Simulation summary

At the r²SCAN+U level, FeMnMg6O8 (P4/mmm) shows an electron mass (in the ab plane) of 0.35 m_e and an electron mass (along c) of 0.36 m_e.
At the r²SCAN+rVV10 level, NbCs2I4F2 (I4/mmm) shows an energy above hull of 20 meV/atom, a cohesive energy of 3.66 eV/atom, a density of 4.28 g/cm³ and a formation energy with spin-orbit coupling of -1.881 eV/atom.